Simulation summary

* Zn2SnO4(001) [spinel (100)]/CuInSe2(101) heterojunction: r2SCAN+rVV10 with HSE06 band edges valence offset (film less substrate) -1.76 eV, conduction offset (film less substrate) 0.32 eV
* R-3m RbLaSe2(0001) on P-3m1 Pr2O3(0001): r2SCAN+rVV10 with HSE06 band edges (remark: 4f levels left out) valence offset (film less substrate) 3.79 eV, conduction offset (film less substrate) 1.46 eV
* P3121 GeO2(10-11) on I41/a ZrGeO4(001): r2SCAN+rVV10 with HSE06 band edges valence offset (film less substrate) 0.16 eV
* InP(100)/BaWO4(001) heterojunction: r2SCAN+rVV10 with HSE06 band edges valence offset (film less substrate) 4.14 eV, conduction offset (film less substrate) -0.690 eV
* F-43m GaSb(110) on F-43m CdSe(110), fit 2: r2SCAN+rVV10 with dielectric-dependent hybrid r2SCAN band edges (remark: this method missed its lab check) valence offset (film less substrate) 1.70 eV, conduction offset (film less substrate) 0.52 eV
* SrTiO3(110)/BiAlO3(11-20) heterojunction: r2SCAN+rVV10 with HSE06 band edges valence offset (film less substrate) -0.0648 eV
* InGaP2(001) [zincblende (100)]/La2O2S(01-11) heterojunction: r2SCAN+rVV10 with HSE06 band edges valence offset (film less substrate) 1.89 eV, conduction offset (film less substrate) -0.41 eV
* LiI(110)/InP(110) heterojunction, coincidence cell 2: r2SCAN+rVV10 with HSE06 band edges valence offset (film less substrate) -1.04 eV, conduction offset (film less substrate) 2.54 eV
* AlInN2(010) [wurtzite (10-10)]/MgTi2O5(110) heterojunction: r2SCAN+rVV10 with HSE06 band edges valence offset (film less substrate) 1.55 eV, conduction offset (film less substrate) -0.383 eV
* CuInSe2(110)/cubic CuI(110) heterojunction: r2SCAN+rVV10 (remark: not checked against measurements) valence offset (film less substrate) -0.20 eV, conduction offset (film less substrate) -1.72 eV
* Cu2CdSnS4(001)/LaN(100) heterojunction: r2SCAN+rVV10 with HSE06 band edges valence offset (film less substrate) -0.64 eV, conduction offset (film less substrate) -0.21 eV
* Ca4P2O(110)/SrF2(110) heterojunction: r2SCAN+rVV10 with HSE06 band edges valence offset (film less substrate) 6.24 eV, conduction offset (film less substrate) -0.799 eV
* TlF(100)/cubic GaN(110) heterojunction: r2SCAN+rVV10 with HSE06 band edges valence offset (film less substrate) -0.48 eV, conduction offset (film less substrate) 0.01 eV
* NaMgF3(101)/SrBi2Ta2O9(100) heterojunction, coincidence cell 2: r2SCAN+rVV10 with HSE06 band edges valence offset (film less substrate) -2.63 eV, conduction offset (film less substrate) 3.24 eV
* ZnSnP2(110)/La2Hf2O7(110) heterojunction: r2SCAN+rVV10 with HSE06 band edges valence offset (film less substrate) 2.66 eV, conduction offset (film less substrate) -1.53 eV
* NaCl(100)/Bi2In4S9(100) heterojunction: r2SCAN+rVV10 with HSE06 band edges valence offset (film less substrate) -1.09 eV, conduction offset (film less substrate) 3.29 eV